| Formula | Space group | System | Method | Remark | Result |
|---|---|---|---|---|---|
| triclinic AuSm₃O₆ | #2 | - | DFT (r2SCAN) | - | electron density-of-states effective mass 3.3 mₑ; effective density of states for electrons at T = 300 K 1.5e+20 per cm³; energy separation to the next conduction band 2.81 eV; effective mass of holes 2.1 mₑ; density of states effective mass of holes 3.2 mₑ; Nv at 300 K 1.4e+20 per cm³ |
| NaMg4(AsO4)3 | I-42d | - | DFT (r2SCAN) | signs depend on the cell's orientation | piezoelectric polarisation per unit strain, e14 -0.17 C/m²; piezoelectric polarisation per unit strain, e36 -0.13 C/m² |
| tetragonal FeMnMgO₄ | #91 | - | r2SCAN+U shifted to the HSE06 gap | - | calculated absorption onset relative to the band gap 0.41 eV; photon energy at which the direct absorption coefficient reaches 10 μm⁻¹ 3.45 eV; α_dir(589 nm) 0.00 per μm; ideal PCE at 0.5 μm absorber thickness (direct transitions only) 8.0 % |
| hexagonal Sn₂Fe₃Ge | #191 | - | DFT (r2SCAN) | - | logarithmic volume derivative of the magnetic moment 0.89; incompressibility K 102 GPa |
| beryllium sulfide (110) on sodium arsenide (101̄1), fit 3 | - | - | r2SCAN+rVV10 with HSE06 band edges | - | VBM of BeS relative to Na₃As -2.73 eV; CBM of BeS relative to Na₃As 0.630 eV |
| orthorhombic Ga₄RuLa | #63 | - | DFT (r2SCAN) | - | zz component of the La electric-field-gradient tensor in its principal axis system 6.92 ×10²¹ V/m²; (Vxx − Vyy)/Vzz at the La site 0.53; size of the La NMR quadrupolar coupling CQ 34.5 MHz; highest ν_NQR(La) 7.17 MHz; zz component of the Ru electric-field-gradient tensor in its principal axis system -4.83 ×10²¹ V/m²; (Vxx − Vyy)/Vzz at the Ru site 0.48 |
| orthorhombic In₄RhCa | #63 | - | DFT (r2SCAN) | - | cell volume per atom 23.2 Å3/atom |
| monoclinic SrTe₂F₁₀ | #15 | electrons | HSE06 with spin–orbit coupling | - | thermopower at 300 K for a doping level of 1e+18 cm⁻³ -589 μV K⁻¹; thermopower at 300 K for a doping level of 1e+19 cm⁻³ -391 μV K⁻¹; thermopower at 300 K for a doping level of 1e+20 cm⁻³ -200 μV K⁻¹; thermopower at 300 K for a doping level of 1e+21 cm⁻³ -44 μV K⁻¹ |
| monoclinic AuRbCl₄ | #15 | - | r2SCAN+rVV10 | - | rms vibrational amplitude of Rb in the a direction at 298 K 0.201 Å; Rb rms displacement from equilibrium along b, ⟨u_b²⟩^(1/2), at 298 K 0.166 Å; r.m.s. amplitude of thermal vibration of Rb along the c-axis at T = 298 K 0.176 Å; rms vibrational amplitude of Au in the a direction at 298 K 0.170 Å; Au rms displacement from equilibrium along b, ⟨u_b²⟩^(1/2), at 298 K 0.138 Å; r.m.s. amplitude of thermal vibration of Au along the c-axis at T = 298 K 0.133 Å |
| monoclinic In₃Rh₂Ba₂ | #12 | - | DFT (r2SCAN) | - | Ba 5p electron count per atom (filled states) 5.9; mean energy of the filled barium 5p states measured from the Fermi level -13.88 eV; Rh 4d electron count per atom (filled states) 8.6; mean energy of the filled rhodium 4d states measured from the Fermi level -1.93 eV; In 5s electron count per atom (filled states) 1.3; mean energy of the filled indium 5s states measured from the Fermi level -5.68 eV |
| Cmcm DyCl3(021) on F-43m CdTe(110) | - | - | r2SCAN+rVV10 with HSE06 band edges | 4f levels left out | VBM of DyCl₃ relative to CdTe -2.64 eV; CBM of DyCl₃ relative to CdTe 0.855 eV |
| Au(111) on LaAlO3(10−14) (rhombohedral perovskite structure) | - | - | r2SCAN+rVV10 | this method failed a lab check: a work of adhesion's change between two substrates | ideal work of separation (W_sep) 0.79 J/m²; metal–substrate work of adhesion Wa (not exceeding 2σ_metal) 0.79 J/m²; contact angle 111 deg |
| monoclinic NpTmTl₂Se₄ | #10 | - | r2SCAN+rVV10 shifted to the HSE06 gap | 4f levels left out | calculated absorption onset relative to the band gap 0.01 eV; α_dir(589 nm) 2.6 per μm; ideal PCE at 0.5 μm absorber thickness (direct transitions only) 26.1 % |
| monoclinic LiP | #14 | - | DFT (r2SCAN) | - | root-mean-square displacement of Li along one axis at 0 K 0.100 Å; root-mean-square displacement of P along one axis at 0 K 0.054 Å |
| Ca2LuNbO6 | P21/c | - | DFT (r2SCAN) | - | cell volume per atom 12.8 Å3/atom |
| triclinic MoAg₂TlBr₈ | #2 | - | r2SCAN+U+rVV10 | - | minimum molybdenum–bromine bond distance d_min 2.62 Å; minimum thallium–bromine bond distance d_min 2.68 Å; minimum silver–bromine bond distance d_min 2.83 Å |
| rhombohedral HfBaSb₂ | #166 | - | r2SCAN+rVV10 | - | elastic modulus c11 91.5 GPa; elastic modulus c12 27.3 GPa; elastic modulus c13 43.1 GPa; elastic modulus c33 96.0 GPa; elastic modulus c44 46.9 GPa; elastic modulus c14 21.9 GPa |
| cubic IrNaRbCsCl₆ | #216 | - | vdW-DF3-opt2 | - | electron effective mass 0.64 mₑ |
| NiI₂ bilayer | - | - | r2SCAN+rVV10 | - | interfacial work of separation 0.227 J/m²; shear stiffness per unit area 9.9 GPa/nm; gap between the layers' outermost nuclei 3.587 Å |
| tetragonal Au₄Ta | #139 | - | DFT (r2SCAN) | - | DOS at the Fermi level 0.40 per eV per atom |
| Cu4Se3Br | Pmn21 | - | DFT (r2SCAN) | - | average QTAIM charge of Cu 0.52 e; average QTAIM charge of Se -0.53 e; average QTAIM charge of Br -0.50 e |
| rhombohedral NaGaNbP₃O₁₂ | #161 | - | DFT (r2SCAN) | - | minimum phosphorus–oxygen bond distance d_min 1.50 Å; minimum gallium–oxygen bond distance d_min 1.92 Å; minimum niobium–oxygen bond distance d_min 1.95 Å; minimum sodium–oxygen bond distance d_min 2.35 Å |
| hexagonal Os₂U | #194 | - | DFT (r2SCAN) | - | average QTAIM charge of U 1.39 e; average QTAIM charge of Os -0.70 e |
| La₄O₄Se₃(010) on top of Rb₂CaH₄(001) | - | - | r2SCAN+rVV10 | - | separation work 0.60 J/m²; closest atomic contact across the interface 2.58 Å; interface dipole potential 0.10 eV |